tetragonal MnAu3 [No. 139] was studied in r²SCAN, where its sizes of spin moments (with spin-orbit coupling, Mn) equals 4.35 μB. MnGe2Te4 [R-3m] was studied in r²SCAN+rVV10, where its sizes of spin moments (with spin-orbit coupling, Mn) equals 3.92 μB. Within r²SCAN+U, elpasolite Cs2NaPuCl6 is found to have a sizes of spin moments (with spin-orbit coupling, Pu) of 4.53 μB and a net spin moment (with spin-orbit coupling) of 4.85 μB per formula unit. Within r²SCAN, hexagonal Zr2Ta3Fe [No. 194] is found to have a sizes of spin moments (with spin-orbit coupling, Ta) of 0.15 μB, a sizes of spin moments (with spin-orbit coupling, Fe) of 1.56 μB and a net spin moment (with spin-orbit coupling) of 0.15 μB per formula unit. Pu2Cl2F3 [C2/m] was studied in r²SCAN, where its sizes of spin moments (with spin-orbit coupling, Pu) equals 4.62 μB. rhombohedral Cs4Ce3USe8 [No. 166] was studied in r²SCAN+rVV10, where its sizes of spin moments (with spin-orbit coupling, Ce) equals 1.03 μB, its sizes of spin moments (with spin-orbit coupling, U) equals 2.51 μB and its net spin moment (with spin-orbit coupling) equals 5.86 μB per formula unit. Li2YPuF8 [I-4] was studied in r²SCAN, where its sizes of spin moments (with spin-orbit coupling, Pu) equals 4.32 μB and its net spin moment (with spin-orbit coupling) equals 4.88 μB per formula unit. Within r²SCAN, FeRhIrGa [F-43m] is found to have a sizes of spin moments (with spin-orbit coupling, Fe) of 3.39 μB, a sizes of spin moments (with spin-orbit coupling, Rh) of 0.65 μB, a sizes of spin moments (with spin-orbit coupling, Ir) of 0.58 μB and a net spin moment (with spin-orbit coupling) of 4.57 μB per formula unit. monoclinic CsInNpSe3 [No. 11] was studied in r²SCAN+rVV10, where its sizes of spin moments (with spin-orbit coupling, Np) equals 3.34 μB and its net spin moment (with spin-orbit coupling) equals 3.50 μB per formula unit. Within r²SCAN+U, CsFePaO5 [C2/c] is found to have a sizes of spin moments (with spin-orbit coupling, Fe) of 3.18 μB. triclinic Ni5Pt6 [No. 1] was studied in r²SCAN, where its sizes of spin moments (with spin-orbit coupling, Ni) equals 0.97 μB, its sizes of spin moments (with spin-orbit coupling, Pt) equals 0.32 μB and its net spin moment (with spin-orbit coupling) equals 6.31 μB per formula unit. Within r²SCAN, trigonal LaGdAu2Ge2 [No. 156] is found to have a sizes of spin moments (with spin-orbit coupling, Gd) of 7.04 μB.